Simulation summary

Calculations on CdZnTe2 in P3m1 with PBE yield a cell volume (4 atoms) of 131.5 Å³. Calculations on NaB15 in Imma with SCAN yield a cell volume of 500.5 Å³ and a number of atoms in the cell of 64.